Calculated properties

- Pd2La2PAsO2 in P4mm, No. 99: MACE-MPA-0 (machine-learned potential) conventional cell volume (Z = 1) 144.0 Å³, volume per atom 18.00 Å³
- Au2Pd3Sr in Cmmm, No. 65: r2SCAN meta-GGA conventional cell volume (12 atoms) 235.9 Å³
- BeZn3Se4 in P-43m, No. 215: B3LYP conventional cell volume (8 atoms) 179.0 Å³
- InAl3P2AsSb in P1, No. 1: HSE06 hybrid DFT conventional cell volume 194.1 Å³, number of formula units Z 1
- Mn4Co8ZnIn3 in Pm-3m: PET-OMat-S (machine-learned potential) conventional cell volume (Z = 1) 204.6 Å³
- Fe8TaTi3 in R3m, No. 160: r2SCAN meta-GGA conventional cell volume (hexagonal axes, 36 atoms) 477.7 Å³
- Nb2CuRu in P4/mmm, No. 123: PET-OMAD-S (machine-learned potential) conventional cell volume (Z = 1) 60.52 Å³
- HfTa3Pt4Si4 in Pm: r2SCAN meta-GGA conventional cell volume 183.3 Å³, number of atoms in the cell 12
- Zn4Ag4Au in I4/mmm, No. 139: r²SCAN+D3(BJ)-ATM+SOC conventional cell volume (Z = 2) 280.8 Å³
- Cd2Cu4Si2TeSe7 in Cm, No. 8: PET-MAD-S 1.6 (machine-learned potential) conventional cell volume 752.3 Å³, number of formula units Z 2
- sphalerite ZnSe: PBEsol+D3(BJ) conventional cell volume 178.6 Å³, number of formula units Z 4
- C10H12IN5O3 in P2_1, No. 4: r²SCAN+rVV10 conventional cell volume (Z = 2) 582.8 Å³
- B6Sb in R-3m, No. 166: DFT (PBEsol) conventional cell volume (hexagonal axes) 430.0 Å³, number of atoms in the cell 42
- BAlP2 in P-4m2, No. 115: SevenNet-l3i5 (machine-learned potential) conventional cell volume 59.45 Å³, number of atoms in the cell 4
- Al4CuCaGe2 in R-3m, No. 166: r²SCAN+rVV10+SOC conventional cell volume (hexagonal axes, 24 atoms) 458.3 Å³
- Al2PtCo in P2_1, No. 4: DFT (PBEsol) conventional cell volume (8 atoms) 105.8 Å³, volume per atom 13.22 Å³
- PbS2 in Pa-3, No. 205: r2SCAN meta-GGA conventional cell volume 332.0 Å³, number of formula units Z 4
- Ag2S in Cmcm, No. 63: r2SCAN meta-GGA conventional cell volume (Z = 4) 245.2 Å³
- rock-salt ScN in Fm-3m: DFT (PBEsol) conventional cell volume 89.38 Å³, number of atoms in the cell 8
- ZnHg3Se4 in R3m, No. 160: r²SCANh conventional cell volume (hexagonal axes) 660.8 Å³, number of atoms in the cell 24, volume per atom 27.53 Å³
- GaAlV4 in Cmmm, No. 65: DFT (PBEsol) conventional cell volume (12 atoms) 163.8 Å³, volume per atom 13.65 Å³
- VTa4N5 in P-6m2, No. 187: r2SCAN meta-GGA conventional cell volume 104.2 Å³, number of formula units Z 1, volume per atom 10.42 Å³
- GaMoNb4 in P4/mcc, No. 124: r2SCAN meta-GGA conventional cell volume (12 atoms) 213.2 Å³
- WPF in P-6m2: rev-vdW-DF2 conventional cell volume 89.86 Å³, number of atoms in the cell 6, volume per atom 14.98 Å³